Calculated properties

At the r2SCAN level, La₅LiSi₄ON₁₀ (P1, #1) shows an electron effective mass of 1.50 electron masses.